Computed values

r²SCAN gives Sc3Pd2Al7 [R-3m] an electrons per atom (filled shells, Sc 3d) of 1.8, a band centre from the Fermi level (filled shells, Sc 3d) of -1.49 eV, an electrons per atom (filled shells, Pd 4d) of 9.4, a band centre from the Fermi level (filled shells, Pd 4d) of -3.91 eV, an electrons per atom (filled shells, Al 3p) of 2.4 and a band centre from the Fermi level (filled shells, Al 3p) of -3.42 eV.

r²SCAN+U+rVV10 predicts that manganese tetrafluoride [C2/c] has an electrons per atom (filled shells, Mn 3d) of 4.6, a band centre from the valence band top (filled shells, Mn 3d) of -3.78 eV, an electrons per atom (filled shells, F 2p) of 5.5 and a band centre from the valence band top (filled shells, F 2p) of -2.61 eV.

r²SCAN gives Bi2GeO5 [Pnma] an electrons per atom (filled shells, Bi 6s) of 1.8, a band centre from the valence band top (filled shells, Bi 6s) of -8.30 eV, an electrons per atom (filled shells, Bi 6p) of 1.3, a band centre from the valence band top (filled shells, Bi 6p) of -3.81 eV, an electrons per atom (filled shells, Ge 4s) of 0.6 and a band centre from the valence band top (filled shells, Ge 4s) of -7.56 eV.

r²SCAN gives K2ZnSnO4 [I-4] an electrons per atom (filled shells, Sn 5p) of 1.0, a band centre from the valence band top (filled shells, Sn 5p) of -2.96 eV, an electrons per atom (filled shells, O 2p) of 5.2 and a band centre from the valence band top (filled shells, O 2p) of -1.83 eV.

r²SCAN+U predicts that MnNbO4 [I-4m2] has an electrons per atom (filled shells, Mn 3d) of 4.9, a band centre from the Fermi level (filled shells, Mn 3d) of -3.61 eV, an electrons per atom (filled shells, Nb 4d) of 2.5, a band centre from the Fermi level (filled shells, Nb 4d) of -5.02 eV, an electrons per atom (filled shells, O 2p) of 4.9 and a band centre from the Fermi level (filled shells, O 2p) of -3.50 eV.

r²SCAN predicts that LiNdP4O12 [C2/c] has an electrons per atom (filled shells, Nd 5d) of 1.1, a band centre from the valence band top (filled shells, Nd 5d) of -3.10 eV, an electrons per atom (filled shells, P 3p) of 1.1, a band centre from the valence band top (filled shells, P 3p) of -5.32 eV, an electrons per atom (filled shells, O 2p) of 5.0 and a band centre from the valence band top (filled shells, O 2p) of -2.46 eV.

r²SCAN predicts that Mg3CuGa3Ge2 [P-62m] has an electrons per atom (filled shells, Cu 3d) of 9.7, a band centre from the Fermi level (filled shells, Cu 3d) of -3.91 eV, an electrons per atom (filled shells, Ga 4s) of 1.3, a band centre from the Fermi level (filled shells, Ga 4s) of -6.60 eV, an electrons per atom (filled shells, Ga 4p) of 2.6 and a band centre from the Fermi level (filled shells, Ga 4p) of -4.16 eV.

r²SCAN+rVV10 predicts that Ba6RhP2Br3 [C2/m] has an electrons per atom (filled shells, Ba 5p) of 6.0, a band centre from the valence band top (filled shells, Ba 5p) of -12.76 eV, an electrons per atom (filled shells, Rh 4d) of 9.1, a band centre from the valence band top (filled shells, Rh 4d) of -0.54 eV, an electrons per atom (filled shells, P 3p) of 5.0 and a band centre from the valence band top (filled shells, P 3p) of -0.41 eV.

r²SCAN+rVV10 predicts that C13H10BrN3 [P21] has an electrons per atom (filled shells, C 2p) of 2.8, a band centre from the valence band top (filled shells, C 2p) of -5.23 eV, an electrons per atom (filled shells, H 1s) of 0.7, a band centre from the valence band top (filled shells, H 1s) of -6.02 eV, an electrons per atom (filled shells, N 2p) of 3.3 and a band centre from the valence band top (filled shells, N 2p) of -4.81 eV.

r²SCAN gives Mg2Rh4GaSi [P4/mmm] an electrons per atom (filled shells, Rh 4d) of 8.6, a band centre from the Fermi level (filled shells, Rh 4d) of -2.77 eV, an electrons per atom (filled shells, Ga 4s) of 1.2, a band centre from the Fermi level (filled shells, Ga 4s) of -7.53 eV, an electrons per atom (filled shells, Ga 4p) of 2.4 and a band centre from the Fermi level (filled shells, Ga 4p) of -3.86 eV.

r²SCAN predicts that YBiO4 [P2/c] has an electrons per atom (filled shells, O 2p) of 4.9 and a band centre from the valence band top (filled shells, O 2p) of -1.88 eV.

r²SCAN predicts that Ba2Bi2O7 [Imma] has an electrons per atom (filled shells, Ba 5p) of 5.9, a band centre from the valence band top (filled shells, Ba 5p) of -10.17 eV, an electrons per atom (filled shells, Bi 6s) of 1.0, a band centre from the valence band top (filled shells, Bi 6s) of -8.53 eV, an electrons per atom (filled shells, Bi 6p) of 1.1 and a band centre from the valence band top (filled shells, Bi 6p) of -3.66 eV.

r²SCAN gives Hf3PtCu2 [P-3m1] an electrons per atom (filled shells, Hf 5d) of 3.1, a band centre from the Fermi level (filled shells, Hf 5d) of -2.67 eV, an electrons per atom (filled shells, Pt 5d) of 8.8, a band centre from the Fermi level (filled shells, Pt 5d) of -4.60 eV, an electrons per atom (filled shells, Cu 3d) of 9.6 and a band centre from the Fermi level (filled shells, Cu 3d) of -3.53 eV.

r²SCAN gives Sr2Pt4AuSn3 [P-4m2] an electrons per atom (filled shells, Pt 5d) of 9.2, a band centre from the Fermi level (filled shells, Pt 5d) of -3.23 eV, an electrons per atom (filled shells, Au 5d) of 9.7, a band centre from the Fermi level (filled shells, Au 5d) of -4.30 eV, an electrons per atom (filled shells, Sn 5s) of 1.5 and a band centre from the Fermi level (filled shells, Sn 5s) of -7.83 eV.

r²SCAN gives Cs2PaF7 [C2/c] an electrons per atom (filled shells, F 2p) of 5.5 and a band centre from the valence band top (filled shells, F 2p) of -1.31 eV.

r²SCAN+rVV10 gives FrScPo2 [P63/mmc] an electrons per atom (filled shells, Sc 3d) of 1.6, a band centre from the valence band top (filled shells, Sc 3d) of -1.90 eV, an electrons per atom (filled shells, Po 6p) of 4.8 and a band centre from the valence band top (filled shells, Po 6p) of -2.01 eV.

r²SCAN predicts that Sr4AgAuN2 [Amm2] has an electrons per atom (filled shells, Ag 4d) of 9.9, a band centre from the Fermi level (filled shells, Ag 4d) of -4.69 eV, an electrons per atom (filled shells, Au 5d) of 9.9, a band centre from the Fermi level (filled shells, Au 5d) of -4.15 eV, an electrons per atom (filled shells, N 2p) of 4.8 and a band centre from the Fermi level (filled shells, N 2p) of -1.07 eV.

r²SCAN+U predicts that Ba2Cu7(AsO4)6 [P-1] has an electrons per atom (filled shells, As 4p) of 1.2, a band centre from the valence band top (filled shells, As 4p) of -4.87 eV, an electrons per atom (filled shells, O 2p) of 5.1 and a band centre from the valence band top (filled shells, O 2p) of -2.70 eV.

r²SCAN predicts that yttrium oxide [P21/m] has an electrons per atom (filled shells, Y 4d) of 1.2, a band centre from the valence band top (filled shells, Y 4d) of -2.33 eV, an electrons per atom (filled shells, O 2p) of 4.9 and a band centre from the valence band top (filled shells, O 2p) of -1.75 eV.

r²SCAN+rVV10 predicts that RaPb3Br8 [Pm-3m] has an electrons per atom (filled shells, Pb 6s) of 2.0, a band centre from the valence band top (filled shells, Pb 6s) of -6.41 eV, an electrons per atom (filled shells, Pb 6p) of 1.3, an electrons per atom (filled shells, Br 4p) of 5.5 and a band centre from the valence band top (filled shells, Br 4p) of -1.24 eV.

r²SCAN+rVV10 predicts that C20H10N4O4 [Cmce] has an electrons per atom (filled shells, N 2p) of 3.5 and a band centre from the valence band top (filled shells, N 2p) of -4.60 eV.

r²SCAN predicts that Ti3TaIr2 [P4/mmm] has an electrons per atom (filled shells, Ti 3d) of 2.8, a band centre from the Fermi level (filled shells, Ti 3d) of -2.47 eV, an electrons per atom (filled shells, Ta 5d) of 4.1, a band centre from the Fermi level (filled shells, Ta 5d) of -1.83 eV, an electrons per atom (filled shells, Ir 5d) of 8.0 and a band centre from the Fermi level (filled shells, Ir 5d) of -3.88 eV.

r²SCAN predicts that B2 YbZn has an electrons per atom (filled shells, Yb 5d) of 2.4, a band centre from the Fermi level (filled shells, Yb 5d) of -2.23 eV, an electrons per atom (filled shells, Yb 4f) of 13.7, a band centre from the Fermi level (filled shells, Yb 4f) of -0.40 eV, an electrons per atom (filled shells, Zn 3d) of 9.9 and a band centre from the Fermi level (filled shells, Zn 3d) of -7.29 eV.

r²SCAN+U predicts that Na2Co(SO4)2·4H2O [P21/c] has an electrons per atom (filled shells, Co 3d) of 7.2, a band centre from the valence band top (filled shells, Co 3d) of -1.95 eV, an electrons per atom (filled shells, H 1s) of 0.4, a band centre from the valence band top (filled shells, H 1s) of -7.49 eV, an electrons per atom (filled shells, S 3p) of 1.2 and a band centre from the valence band top (filled shells, S 3p) of -6.34 eV.

r²SCAN predicts that MgRu2Si [Fm-3m] has an electrons per atom (filled shells, Ru 4d) of 7.7, a band centre from the Fermi level (filled shells, Ru 4d) of -2.11 eV, an electrons per atom (filled shells, Si 3p) of 2.9 and a band centre from the Fermi level (filled shells, Si 3p) of -4.13 eV.

r²SCAN gives CuPtPSe2 [Cmc21] an electrons per atom (filled shells, Se 4p) of 4.5 and a band centre from the Fermi level (filled shells, Se 4p) of -4.26 eV.

r²SCAN predicts that Pr2Zn6Ge3 [P-62m] has an electrons per atom (filled shells, Pr 5d) of 2.6, a band centre from the Fermi level (filled shells, Pr 5d) of -2.85 eV, an electrons per atom (filled shells, Zn 3d) of 10, a band centre from the Fermi level (filled shells, Zn 3d) of -8.05 eV, an electrons per atom (filled shells, Ge 4s) of 1.5 and a band centre from the Fermi level (filled shells, Ge 4s) of -9.38 eV.

r²SCAN+rVV10 predicts that Rb3Tl2NpSe6 [C2/m] has an electrons per atom (filled shells, Np 5f) of 3.9, a band centre from the Fermi level (filled shells, Np 5f) of -1.28 eV, an electrons per atom (filled shells, Se 4p) of 4.7 and a band centre from the Fermi level (filled shells, Se 4p) of -2.12 eV.

r²SCAN gives BaPd(SO4)2 [C2/m] an electrons per atom (filled shells, Ba 5p) of 6.0, a band centre from the valence band top (filled shells, Ba 5p) of -11.32 eV, an electrons per atom (filled shells, Pd 4d) of 8.6, a band centre from the valence band top (filled shells, Pd 4d) of -1.34 eV, an electrons per atom (filled shells, S 3p) of 1.2 and a band centre from the valence band top (filled shells, S 3p) of -7.22 eV.

r²SCAN gives Zr5Mn4In [P4/mmm] an electrons per atom (filled shells, Zr 4d) of 3.3, a band centre from the Fermi level (filled shells, Zr 4d) of -1.68 eV, an electrons per atom (filled shells, Mn 3d) of 5.5, a band centre from the Fermi level (filled shells, Mn 3d) of -2.79 eV, an electrons per atom (filled shells, In 5s) of 1.1 and a band centre from the Fermi level (filled shells, In 5s) of -6.06 eV.

r²SCAN gives Cu3Ag2Au3 [Immm] an electrons per atom (filled shells, Cu 3d) of 9.8, a band centre from the Fermi level (filled shells, Cu 3d) of -2.45 eV, an electrons per atom (filled shells, Ag 4d) of 9.9, a band centre from the Fermi level (filled shells, Ag 4d) of -4.86 eV, an electrons per atom (filled shells, Au 5d) of 9.8 and a band centre from the Fermi level (filled shells, Au 5d) of -4.71 eV.

r²SCAN+U+rVV10 gives Sn2VF8 [C2/m] an electrons per atom (filled shells, F 2p) of 5.6 and a band centre from the valence band top (filled shells, F 2p) of -4.33 eV.